When CaLa2Ni9 [R-3m] is calculated with r2SCAN, the resistivity–mean free path product along the worst axis is 28.4 ×10⁻¹⁶ Ω m² and the transport spin polarisation is -15 %.

When Mg$_2$Zn$_2$S$_3$Te [P3m1, trigonal] is calculated with mBEEF, the volume per atom is 23.8 Å³/atom.

When U$_2$PuO$_6$ [Immm, orthorhombic] is calculated with HSE06, the maximum absolute local magnetic moment on Pu (atomic-sphere integration) is 3.76 μB and the maximum absolute local magnetic moment on U (atomic-sphere integration) is 1.69 μB.

We ran r2SCAN on Na$_6$(PF$_6$)F$_6$ [P$\bar{1}$, triclinic] and found that its ΔE$_f$ is -2.74 eV/atom.

When Al4Se5S [Cm] is calculated with PBEsol (remark: doubtful: it relaxed to a cell whose proportions differ from the given one's by over 8%), the harmonic average of the effective mass of holes over crystal directions is 0.988 m_0 and the Al$_2$S$_3$–Al$_2$Se$_3$ mixing energy (Imm2 endmembers as reference) is 2.262 meV per atom.

We ran r2SCAN on AgPtPS$_2$ [Cmc2$_1$, orthorhombic] and found that its Pugh's ratio B/G is 3.20, its compressional wave velocity is 4.65 km/s, its transverse elastic wave velocity v$_t$ is 2.18 km/s, its average speed of sound is 2.46 km/s, its θ$_{Debye}$ is 277 K and its glass limit of κ$_{lat}$ is 0.72 W/(m K).

When SnGeSeTe [R3m, rhombohedral] is calculated with vdW-DF3-opt1, the computed min. direct gap is 0.404 eV.

We ran r2SCAN on CeAl [Cmcm, orthorhombic] and found that its computed band gap is 0.00 eV.

We ran r2SCAN with HSE06 band edges on N$_{i}$ in Mg$_3$BN$_3$ [P4/mmm, tetragonal] and found that its triple acceptor level (2-/3-) above E$_v$ is 1.11 eV and its triple acceptor level (2-/3-) below E$_c$ is 0.15 eV.

When La3Co2Si3 [P21/m] is calculated with r2SCAN, the Bader volume averaged over La sites is 23.8 Å³, the Bader volume averaged over Co sites is 16.5 Å³ and the Bader volume averaged over Si sites is 22.2 Å³.

We ran r2SCAN with HSE06 band edges on a V$_3$Pd/InAlAs$_2$(001) stack (remark: this method failed its lab check) and found that its φ$_{Bn}$ is 0.60 eV and its φ$_{Bp}$ is 0.76 eV.

When I-42d CdGeAs2(110) on P-4m2 InGaAs2(112) [zincblende (110)], fit 2 is calculated with r2SCAN+rVV10, the interfacial separation energy per unit area is 1.38 J/m², the min. cross-interface atomic distance is 2.44 angstrom and the dipole-induced energy shift at the interface is 0.04 eV.

We ran r2SCAN+rVV10 with HSE06 band edges on v$_{Mg}$ in MgHgTe$_2$ [I$\bar{4}$2d, tetragonal] (in the growth that favours it most) (remark: further charges may be stable) and found that its formation energy at the VBM for charge state +2 is 0.82 eV, its formation energy at the VBM for charge state 0 is 1.46 eV, its formation energy at the VBM for charge state -1 is 2.09 eV and its formation energy at the VBM for charge state -2 is 2.73 eV.

We ran r2SCAN+rVV10 on TiSe2 [P-6m2] and found that its net magnetization is 0.00 Bohr magnetons per atom.

We ran r2SCAN on the ReTa–a-ZrO$_2$ interface (remark: a learned potential made the glass; this method failed a lab check: effective work function on HfO₂) and found that its WF_eff is 3.97 eV.

When LuScAs2O8 [I-4m2] is calculated with PBEsol, the static relative permittivity is 12.2.